Mn₆N₂SnZn [P4/mmm]
functional: PBEsol+DMFT
Sommerfeld coefficient γ: 155.5 mJ/(mol K²)

BaLa₁₄Y [Amm2]
functional: DFT-r2SCAN
distance to the convex hull: 38 meV atom⁻¹
cohesive energy of the solid: 3.79 eV per atom
density of states at the Fermi level: 1.01 per eV per atom
band-structure Sommerfeld coefficient γ_band: 38.1 mJ/(mol K²)
calculated density: 5.77 g cm⁻³

CsCl-type thallium(I) iodide (TlI) [Pm3̄m]
functional: r2SCAN+rVV10
entropy of lattice vibrations at 50 K: 44.4 J/(mol K)
entropy of lattice vibrations at 100 K: 76.2 J/(mol K)
entropy of lattice vibrations at 200 K: 110.0 J/(mol K)
entropy of lattice vibrations at 298 K: 129.8 J/(mol K)
entropy of lattice vibrations at 600 K: 164.6 J/(mol K)
entropy of lattice vibrations at 1000 K: 190.0 J/(mol K)
experiment: TlI (Cmcm): standard entropy 127.6 J/(mol K) (298 K)

YZrCu6 [Pmm2]
functional: DFT-r2SCAN
distance to the convex hull: 70 meV atom⁻¹
cohesive energy of the solid: 4.28 eV per atom
density of states at the Fermi level: 0.63 per eV per atom
band-structure Sommerfeld coefficient γ_band: 11.84 mJ/(mol K²)
calculated density: 7.66 g cm⁻³

AlCuSr₂Zn₆ [R3̄m]
functional: DFT-r2SCAN
distance to the convex hull: 78 meV atom⁻¹
cohesive energy of the solid: 2.19 eV per atom
density of states at the Fermi level: 0.47 per eV per atom
band-structure Sommerfeld coefficient γ_band: 11.0 mJ/(mol K²)
calculated density: 5.32 g cm⁻³

Al₃C₃Cr₄Mn₂ [C2/c]
functional: DFT-r2SCAN
distance to the convex hull: 8 meV atom⁻¹
cohesive energy of the solid: 4.65 eV per atom
density of states at the Fermi level: 0.28 per eV per atom
band-structure Sommerfeld coefficient γ_band: 7.8 mJ/(mol K²)
calculated density: 5.28 g cm⁻³

Be₈Mg₂S₃Se₇ [P4̄m2], element: Mg
functional: a learned potential, harmonic, on a structure that the potential relaxed and DFT didn't
ω_upper/ω_lower of the lowest phonon gap (MLIP, 1 if none): 1.09
ZPE (MLIP): 60.6 meV atom⁻¹
vibrational contribution to the entropy at T = 298 K (ML potential): 422 J/(mol K)
magnesium phonon band centre from a machine-learned interatomic potential: 284 cm^-1
single-axis rms vibrational amplitude of magnesium at 298 K with a machine learning interatomic potential: 0.103 angstrom

ZrWN2 [Pnma]
functional: r2SCAN, harmonic, at constant volume
molar heat capacity at constant volume at 298 K (harmonic, r²SCAN): 76.8 J/(mol K)

Ga₂Ir₃Ta [P4/mmm]
functional: DFT-r2SCAN
distance to the convex hull: 50 meV atom⁻¹
cohesive energy of the solid: 6.41 eV per atom
density of states at the Fermi level: 0.27 per eV per atom
band-structure Sommerfeld coefficient γ_band: 3.78 mJ/(mol K²)
calculated density: 17.2 g cm⁻³
formation enthalpy with spin-orbit coupling: -0.556 eV per atom

Ni₃Se₄V [Ima2]
functional: PBEsol+DMFT
Sommerfeld coefficient γ: 34.648 mJ/(mol K²)

CrO₆TbTe [P3̄1c]
functional: r2SCAN+U
constant-volume heat capacity (Cv, 50 K): 22.5 J/(mol K)
constant-volume heat capacity (Cv, 100 K): 60.3 J/(mol K)
constant-volume heat capacity (Cv, 200 K): 124.2 J/(mol K)
constant-volume heat capacity (Cv, 298 K): 162.9 J/(mol K)
constant-volume heat capacity (Cv, 600 K): 205.2 J/(mol K)
constant-volume heat capacity (Cv, 1000 K): 216.9 J/(mol K)

dimanganese nitride (Mn₂N) [C2/m]
functional: DFT-r2SCAN
distance to the convex hull: 4 meV atom⁻¹
cohesive energy of the solid: 4.24 eV per atom
density of states at the Fermi level: 0.30 per eV per atom
band-structure Sommerfeld coefficient γ_band: 2.13 mJ/(mol K²)
calculated density: 6.21 g cm⁻³
experiment: Mn2N (phase not stated): density 6.572 g/cm³ (X-ray density)

Zr6AuBi [I4/mmm]
functional: DFT-r2SCAN
distance to the convex hull: 115 meV atom⁻¹
cohesive energy of the solid: 5.22 eV per atom
density of states at the Fermi level: 1.09 per eV per atom
band-structure Sommerfeld coefficient γ_band: 20.64 mJ/(mol K²)
calculated density: 8.81 g cm⁻³
formation enthalpy with spin-orbit coupling: -0.233 eV per atom

HfZrPt [P4/mmm]
functional: DFT-r2SCAN
distance to the convex hull: 50 meV atom⁻¹
cohesive energy of the solid: 6.70 eV per atom
density of states at the Fermi level: 0.46 per eV per atom
band-structure Sommerfeld coefficient γ_band: 3.24 mJ/(mol K²)
calculated density: 13.14 g cm⁻³
formation enthalpy with spin-orbit coupling: -0.780 eV per atom

CGa₂Ti₆ [Fm3̄m]
functional: PBEsol+DMFT
Sommerfeld coefficient γ: 71.064 mJ/(mol K²)

Pt₃Zr₅ [P6₃/mcm]
functional: r2SCAN, harmonic
ω_upper/ω_lower of the lowest phonon gap (r2SCAN, 1 if none): 1
zero-point energy (r2SCAN): 22.0 meV atom⁻¹
vibrational entropy S_vib at 298 K (r2SCAN): 334.4 J/(mol K)

Ti3Au [P4/mmm], +2% biaxial strain in the (001) plane, other dimensions held
functional: PBEsol+DMFT
Sommerfeld coefficient γ: 13.560 mJ/(mol K²)

beta-copper tetraborate (CuB4O7)
functional: r2SCAN+U, quasi-harmonic to first order, at constant pressure, with the electrons' part, if any
r2SCAN+U isobaric heat capacity at 300 K: 150 J/(mol K)

Ga₄RhSc [Cmcm]
functional: DFT-r2SCAN
distance to the convex hull: 73 meV atom⁻¹
cohesive energy of the solid: 4.06 eV per atom
density of states at the Fermi level: 0.29 per eV per atom
band-structure Sommerfeld coefficient γ_band: 4.14 mJ/(mol K²)
calculated density: 7.05 g cm⁻³

CoRh2Ir9 [P4/mmm]
functional: DFT-r2SCAN
distance to the convex hull: 25 meV atom⁻¹
cohesive energy of the solid: 6.63 eV per atom
density of states at the Fermi level: 0.95 per eV per atom
band-structure Sommerfeld coefficient γ_band: 26.8 mJ/(mol K²)
calculated density: 19.86 g cm⁻³
formation enthalpy with spin-orbit coupling: -0.003 eV per atom

InY₂Zn₇ [P4̄m2]
functional: DFT-r2SCAN
distance to the convex hull: 36 meV atom⁻¹
cohesive energy of the solid: 2.46 eV per atom
density of states at the Fermi level: 0.46 per eV per atom
band-structure Sommerfeld coefficient γ_band: 10.9 mJ/(mol K²)
calculated density: 6.73 g cm⁻³

FrCmCl₄ [P1̄]
functional: r2SCAN+rVV10
constant-volume heat capacity (Cv, 50 K): 1.37 k_B per atom
constant-volume heat capacity (Cv, 100 K): 2.23 k_B per atom
constant-volume heat capacity (Cv, 200 K): 2.75 k_B per atom
constant-volume heat capacity (Cv, 298 K): 2.89 k_B per atom
constant-volume heat capacity (Cv, 600 K): 2.97 k_B per atom
constant-volume heat capacity (Cv, 1000 K): 2.99 k_B per atom

TiNbMoIr [F-43m]
functional: DFT-r2SCAN
distance to the convex hull: 0.0 meV atom⁻¹
cohesive energy of the solid: 6.55 eV per atom
density of states at the Fermi level: 0.30 per eV per atom
band-structure Sommerfeld coefficient γ_band: 2.84 mJ/(mol K²)
calculated density: 11.34 g cm⁻³
formation enthalpy with spin-orbit coupling: -0.585 eV per atom

CoGe₄Ir₂Pd [Pm]
functional: PBEsol+DMFT
Sommerfeld coefficient γ: 7.152 mJ/(mol K²)

BiLiPt [F4̄3m]
functional: r2SCAN, harmonic, at constant volume
molar heat capacity at constant volume at 298 K (harmonic, r²SCAN): 70.5 J/(mol K)

IrSiY [Pnma]
functional: DFT-r2SCAN
constant-volume heat capacity (Cv, 50 K): 20.1 J/(mol K)
constant-volume heat capacity (Cv, 100 K): 43.5 J/(mol K)
constant-volume heat capacity (Cv, 200 K): 62.7 J/(mol K)
constant-volume heat capacity (Cv, 298 K): 68.7 J/(mol K)
constant-volume heat capacity (Cv, 600 K): 73.2 J/(mol K)
constant-volume heat capacity (Cv, 1000 K): 74.1 J/(mol K)

AmEu₃Mn₂O₈ [Amm2]
functional: r2SCAN+U
density of states at the Fermi level: 0.82 per eV per atom
band-structure Sommerfeld coefficient γ_band: 27.0 mJ/(mol K²)
calculated density: 8.57 g cm⁻³

Co₂CuRu₂ [Cm]
functional: PBEsol+DMFT
Sommerfeld coefficient γ: 27.525 mJ/(mol K²)

BaCaMgP₂ [Cmc2₁]
functional: r2SCAN+rVV10
entropy of lattice vibrations at 50 K: 15.5 J/(mol K)
entropy of lattice vibrations at 100 K: 50.0 J/(mol K)
entropy of lattice vibrations at 200 K: 111.5 J/(mol K)
entropy of lattice vibrations at 298 K: 156.0 J/(mol K)
entropy of lattice vibrations at 600 K: 239.5 J/(mol K)
entropy of lattice vibrations at 1000 K: 302.0 J/(mol K)

HfN₃Y₂ [Immm]
functional: r2SCAN, harmonic, at constant volume
molar heat capacity at constant volume at 298 K (harmonic, r²SCAN): 121.2 J/(mol K)

Cd₄OS₃ [Pmn2₁]
functional: DFT-r2SCAN
constant-volume heat capacity (Cv, 50 K): 67.2 J/(mol K)
constant-volume heat capacity (Cv, 100 K): 115.2 J/(mol K)
constant-volume heat capacity (Cv, 200 K): 164.8 J/(mol K)
constant-volume heat capacity (Cv, 298 K): 181.6 J/(mol K)
constant-volume heat capacity (Cv, 600 K): 194.4 J/(mol K)
constant-volume heat capacity (Cv, 1000 K): 197.6 J/(mol K)

pentaniobium trisilicide (Nb₅Si₃) [I4/mcm]
functional: DFT-r2SCAN
entropy of lattice vibrations at 50 K: 7.2 J/(mol K)
entropy of lattice vibrations at 100 K: 43.2 J/(mol K)
entropy of lattice vibrations at 200 K: 125.6 J/(mol K)
entropy of lattice vibrations at 298 K: 190.4 J/(mol K)
entropy of lattice vibrations at 600 K: 320.0 J/(mol K)
entropy of lattice vibrations at 1000 K: 420.0 J/(mol K)